monoclinic Mo2OF8 [C2/m]
functional: r²SCAN+rVV10
remark: doubtful: the cells may be in different spin or electronic states, so their differences needn't come from the stated change
highest zone-centre vibration of the computed cell: 746.0 cm⁻¹